Computed values

Compound; Case; Functional; Average lattice thermal conductivity at room temperature from the Boltzmann transport equation (HSE06, mass of one element changed) [W/(m K)]; κ_L along the highest-κ_L direction with one element's mass modified (BTE, HSE06, 300 K) [W/(m K)]; Smallest principal value of the HSE06 BTE lattice thermal conductivity tensor at room temperature with the mass of one element artificially altered [W/(m K)]; Ratio of maximum to minimum directional lattice thermal conductivity at room temperature from the Boltzmann transport equation with HSE06 and a modified atomic mass for one element; Average κ_L without isotope scattering at room temperature (HSE06 BTE, one element's mass modified) [W/(m K)]; Average phonon linewidth-to-frequency ratio at room temperature from the HSE06 Boltzmann transport equation with the mass of one element altered [%]
double perovskite BiLuO6Sr2; temperature: 300, mass of: Sr, mass: 150.4; Boltzmann equation in the hybrid HSE06, with Sr's mass set to 150.4; 3.71; 3.87; 3.55; 1.09; 3.71; 3.08